Simulation summary

Sc2AgGa3 (P3m1), on the lattice of Sc2CuGa3 by HISS -> N(E) within ~0.2 eV of E_F 0.195 states/eV per atom
ordered SrTe0.5S0.5 (R-3m) by r2SCAN+rVV10 -> band-gap shift per unit pressure -63.3 meV/GPa, calculated change in band gap per unit volumetric strain 2.79 eV, calculated dE_g^dir/d ln V 2.03 eV, bulk modulus 44.0 GPa
Sr3SiO (Pnma) by r2SCAN+rVV10 -> root-mean-square displacement of Sr along one axis at 0 K 0.046 Å, root-mean-square displacement of Si along one axis at 0 K 0.060 Å, root-mean-square displacement of O along one axis at 0 K 0.061 Å
Pd3AuGa (P-1) by r2SCAN meta-GGA -> mean Bader atomic volume of palladium 15.8 Å3, mean Bader atomic volume of gold 18.2 Å3, mean Bader atomic volume of gallium 11.3 Å3
K2Ho2US6 (C2/m) by r2SCAN+rVV10 -> electron density-of-states effective mass 14 m0, electron effective density of states (Nc) at 300 K 1.3e+21 per cm³, CB1–CB2 separation within the CBM spin channel 0.19 eV, hole DOS effective mass 22 m0, N_v at 300 K 2.6e+21 per cm³, E(VB) − E(VB−1) in the spin channel of the valence-band maximum 0.01 eV
TlV4O8 (Cm) by HSE06 hybrid DFT -> average volume per atom 11.3 Å3/atom
non-crystalline indium tin zinc oxide (Sn/(In+Sn+Zn) = 0.32, Zn/(In+Sn+Zn) = 0.27) by r2SCAN+rVV10 (remark: a learned potential made the glass) -> gravimetric density 6.527 g/cm^3, Young's modulus E 114.717 GPa, average coordination number of the cations 5.355, average bond length 2.093 Å, formation energy per atom -1.727 eV atom⁻¹
cysteine (P2_12_12_1) by mTASK -> calculated minimum direct energy gap 6.629 eV
orthorhombic LaFeO3 (Pnma) by LAK (remark: in its own antiferromagnetic order) -> net spin moment 0.00 Bohr magnetons per atom [experimental value: saturation moment per atom = 0.0088 μB (orthorhombic perovskite, single crystal, in a saturating field, weak ferromagnetic moment of canted antiferromagnet)]
CsCl-type DyZn by r2SCAN meta-GGA -> spectral reflectance R(λ) at 450 nm 49 %, spectral reflectance R(λ) at 550 nm 51 %, spectral reflectance R(λ) at 633 nm 51 %, spectral reflectance R(λ) at 650 nm 51 %
tritin octafluoride (P2_1/c), Cl_F center, site 4e at 0.31 0.04 0.14, in the growth that favours it most by r2SCAN+rVV10 with HSE06 band edges (remark: further charges may be stable) -> formation energy at the VBM for charge state 0 0.50 eV
ZrCoIrGa (F-43m) by r2SCAN + SOC -> MAE/V -2.58 MJ/m³, magnetocrystalline anisotropy energy -0.97 meV per magnetic atom
Zr2TaNb6Pb (Pmma) by GGA-PBEsol -> formation enthalpy -0.04 eV atom⁻¹
Ge2Se3 (R-3m) by Boltzmann equation in r2SCAN+rVV10 (remark: without scattering by electrons; metallic, and in good metals electrons carry most of the heat; the lattice part leaves out scattering by electrons, so may be too high) -> maximum-to-minimum directional phonon thermal conductivity ratio at 300 K from vdW-corrected r²SCAN 4.88, lowest directional κ_L at 300 K (r2SCAN, phonon BTE) 0.81 W/(m·K), κ_l,avg (300 K, phonon BTE, r2SCAN) 2.91 W/(m·K)
C12H12Br2N8 (C2/c) by r2SCAN+rVV10 -> average C Bader charge 0.22 e, average H Bader charge 0.10 e, average N Bader charge -0.43 e, average Br Bader charge -0.17 e
spinel CdIn2O4 (Fd-3m) by G0W0 with spin-orbit coupling -> calculated energy band gap 2.83 eV